Ti2O3(SO4) (C2/c, #15) by r2SCAN+rVV10 -> cell volume V (40 atoms) 434.4 Å³
Cr2Mo2Te5 (P-1, #2) by r2SCAN+rVV10 -> cell volume V (Z = 4) 903.2 Å³
Rh2Pt (Fddd, #70) by DFT-PBEsol -> cell volume V (Z = 16) 672.5 Å³
BaSrPb2Cd4O8 (I4/mmm, #139) by DFT-r2SCAN -> cell volume V 504.6 Å³, number of formula units Z 2
Cu2GeSe2Te (Imm2, #44) by DFT-r2SCAN -> cell volume V 278.3 Å³, number of formula units Z 2, volume per atom 23.19 Å³
Ru3PdAl4 (Pmmm, #47) by PET-MAD-S 1.6 (machine-learned potential) -> cell volume V (8 atoms) 107.3 Å³
GaAl2 (Cmcm, #63) by PET-MAD-S 1.6 (machine-learned potential) -> cell volume V 194.7 Å³, number of formula units Z 4
La2Zn5Al3 (P-4m2) by HISS+SOC -> cell volume V 201.6 Å³, number of atoms in the cell 10
Cd6S3Se2Te (P3m1, #156) by DFT-PBE -> cell volume V (12 atoms) 347.0 Å³
ZrTiO3 (Cc, #9) by r2SCAN+U -> cell volume V (Z = 16) 969.6 Å³, volume per atom 12.12 Å³
MoAl7 (P2/m, #10) by DFT-r2SCAN -> cell volume V 124.9 Å³, number of atoms in the cell 8
CoNiF4 (Cmmm, #65) by LDA+U -> cell volume V 128.3 Å³, number of atoms in the cell 12, volume per atom 10.69 Å³
In4BN2Sb3 (R3m, #160) by DFT-HSE06 -> cell volume V (hexagonal axes) 675.9 Å³, number of atoms in the cell 30
V6Ni3Pt (Amm2, #38) by PET-OMat-S (machine-learned potential) -> cell volume V (20 atoms) 254.0 Å³
Mg2GeSe4 (Fd-3m, #227) by LC-ωPBE (remark: doubtful: the cell may not be fully relaxed) -> cell volume V (56 atoms) 1236 Å³
Co4PtNi (P-6m2, #187) by MS-B86bl -> cell volume V 69.82 Å³, number of formula units Z 1
MoVS3Se (Pm, #6) by rVV10 -> cell volume V (Z = 2) 227.1 Å³
LaYAl2O6 (I-42m, #121) by DFT-PBEsol -> cell volume V 208.4 Å³, number of formula units Z 2
B2 KCl (Pm-3m, #221) by DFT-PBE -> cell volume V 56.21 Å³, number of formula units Z 1, volume per atom 28.10 Å³
GaAlSb2 (P3m1, #156) by DFT-PBE -> cell volume V 120.1 Å³, number of formula units Z 1
TiCl2 (R3m, #160) by HSE06+D3 -> cell volume V (hexagonal axes, Z = 3) 171.9 Å³
InAl3P2As2 (P-4m2) by DFT-PBEsol -> cell volume V 182.5 Å³, number of atoms in the cell 8
LaRh4Ir2 (I4/mmm) by DFT-r2SCAN -> cell volume V 228.9 Å³, number of atoms in the cell 14, volume per atom 16.35 Å³
Cu2GeTe3 (Imm2, #44) by DFT-r2SCAN -> cell volume V 321.8 Å³, number of atoms in the cell 12